First-principles data

SrCuSi in P4/nmm, fixed SrIrSi cell by TPSS -> density of states N(E) averaged over approximately EF ± 0.2 eV 0.477 states/eV per atom
TiPtAl5 in P4/mmm by BLYP -> density of states N(E) averaged over approximately EF ± 0.2 eV 0.471 states/eV per atom
AgGeSb in F-43m, fixed AgSnSb cell by LDA -> density of states N(E) averaged over approximately EF ± 0.2 eV 0.287 states/eV per atom, mean magnitude of the group velocity on the Fermi surface 6.126 10⁵ m/s
TiNbC2 in Pmm2 by PBEsol -> density of states N(E) averaged over approximately EF ± 0.2 eV 0.829 states/eV per atom, mean magnitude of the group velocity on the Fermi surface 2.708 10⁵ m/s
FeAl2B2 in P4/mbm by PBEsol+SOC -> density of states N(E) averaged over approximately EF ± 0.2 eV 0.372 states/eV per atom, largest local magnetic moment (spin contribution) 0.169 Bohr magnetons, highest atom-resolved orbital moment mL in absolute value 0.001 Bohr magnetons
Ti6N in P-31m, +1.5% biaxial strain in the (0001) plane, other dimensions held by MS2 -> density of states N(E) averaged over approximately EF ± 0.2 eV 0.762 states/eV per atom
Zr3TiC2In2 in P3m1 by r2SCAN -> density of states N(E) averaged over approximately EF ± 0.2 eV 0.271 states/eV per atom, GH 92.13 GPa, aggregate Young's modulus Y (VRH) 222.7 GPa, elastic constant C11 269.6 GPa, elastic constant C12 63.76 GPa, elastic constant C13 60.83 GPa
La3RuAl in Fmmm by PBEsol -> density of states N(E) averaged over approximately EF ± 0.2 eV 0.766 states/eV per atom
VMo2N3 in R32 by HSE12 -> density of states N(E) averaged over approximately EF ± 0.2 eV 0.366 states/eV per atom
TaMo2B2 (100) in P4/mbm, 6.1 Å thick by v2-sregTM -> density of states N(E) averaged over approximately EF ± 0.2 eV 0.736 states/eV per atom
Ti3Ir2Pd in P4/mmm by HSE06 -> density of states N(E) averaged over approximately EF ± 0.2 eV 0.757 states/eV per atom
AuZn8 in I4/mmm by PBEsol -> density of states N(E) averaged over approximately EF ± 0.2 eV 0.318 states/eV per atom
Fe4Co in Fmmm, (010) surface, 5.9 Å film by PBEsol -> density of states N(E) averaged over approximately EF ± 0.2 eV 1.037 states/eV per atom, spin polarization around the Fermi energy -37.66 %, largest local magnetic moment (spin contribution) 2.710 Bohr magnetons
rock-salt SnAs in Fm-3m, at 2 GPa by PBEsol -> density of states N(E) averaged over approximately EF ± 0.2 eV 0.304 states/eV per atom, mean magnitude of the group velocity on the Fermi surface 15.37 10⁵ m/s, GH 37.46 GPa, aggregate Young's modulus Y (VRH) 97.72 GPa, elastic constant C11 182.8 GPa, elastic constant C12 33.48 GPa
TiV5, film, in (110) orientation,, thickness ≈ 14 Å, indexed as {211} in the underlying cubic cell, Cr substituted for the outermost V by PBEsol -> density of states N(E) averaged over approximately EF ± 0.2 eV 1.500 states/eV per atom
ScTiB4 in P6/mmm by LDA (VWN) -> density of states N(E) averaged over approximately EF ± 0.2 eV 0.260 states/eV per atom
CuCo3Ni2 in Amm2 by PBEsol -> density of states N(E) averaged over approximately EF ± 0.2 eV 1.065 states/eV per atom, spin polarization around the Fermi energy -70.36 %, largest local magnetic moment (spin contribution) 1.721 Bohr magnetons
Hf2ZrVN4 in P-6m2, fixed Hf2ZrTiN4 cell by r2SCAN+D3(BJ)-ATM+SOC -> density of states N(E) averaged over approximately EF ± 0.2 eV 0.562 states/eV per atom
Fe2SnGe in Fm-3m by HSE06 -> density of states N(E) averaged over approximately EF ± 0.2 eV 0.162 states/eV per atom, mean magnitude of the group velocity on the Fermi surface 6.462 10⁵ m/s
NbMnPd6 in P4/mmm by LDA -> density of states N(E) averaged over approximately EF ± 0.2 eV 0.348 states/eV per atom, spin polarization around the Fermi energy 39.57 %, largest local magnetic moment (spin contribution) 3.817 Bohr magnetons
WB4 in P63/mmc by LDA -> density of states N(E) averaged over approximately EF ± 0.2 eV 0.107 states/eV per atom
MgHfBi in P4/nmm by LDA -> density of states N(E) averaged over approximately EF ± 0.2 eV 0.316 states/eV per atom
Ba3Al2In4 in C2/m, at 6 GPa by HSE06 -> density of states N(E) averaged over approximately EF ± 0.2 eV 0.348 states/eV per atom
W3MoRu2 in Cmmm by MS0 -> density of states N(E) averaged over approximately EF ± 0.2 eV 0.772 states/eV per atom
ZnGePAs in R3m by optB86b-vdW -> density of states N(E) averaged over approximately EF ± 0.2 eV 0.080 states/eV per atom
MnFe3C4 in Pmm2, fixed MnFe3B4 cell by r2SCAN (remark: doubtful: a control may not isolate what it is meant to, or may not be quite as described) -> density of states N(E) averaged over approximately EF ± 0.2 eV 0.516 states/eV per atom, spin polarization around the Fermi energy -6.03 %, largest local magnetic moment (spin contribution) 2.699 Bohr magnetons, orbital moment of the most magnetic element -0.002 Bohr magnetons
WGe2 in I4/mmm, [100] axis strained uniaxially by -0.75% by BEEF-vdW -> density of states N(E) averaged over approximately EF ± 0.2 eV 0.308 states/eV per atom, mean magnitude of the group velocity on the Fermi surface 4.513 10⁵ m/s, energy relative to the unstrained structure 0.759 meV/atom, uniaxial stress (tension positive) -1.969 GPa
MgYPdAg (110) in F-43m, 7.2 Å thick by v2-sregTM (remark: doubtful) -> density of states N(E) averaged over approximately EF ± 0.2 eV 0.653 states/eV per atom
TaPd in P4/mmm, (110) surface, 9.8 Å film by r2SCAN-L -> density of states N(E) averaged over approximately EF ± 0.2 eV 0.980 states/eV per atom
Ba2FePtO6 in Fm-3m, (110)-plane biaxial strain: -0.8% by OFR2 -> density of states N(E) averaged over approximately EF ± 0.2 eV 0.476 states/eV per atom, spin polarization around the Fermi energy -27.98 %, largest local magnetic moment (spin contribution) 3.688 Bohr magnetons
WMoAl2 (110) in P4mm, 4.6 Å thick by LDA -> density of states N(E) averaged over approximately EF ± 0.2 eV 0.400 states/eV per atom
MoAu3 in I4/mmm by PBEsol -> density of states N(E) averaged over approximately EF ± 0.2 eV 0.803 states/eV per atom, mean magnitude of the group velocity on the Fermi surface 2.610 10⁵ m/s, spin polarization around the Fermi energy 37.96 %, largest local magnetic moment (spin contribution) 0.774 Bohr magnetons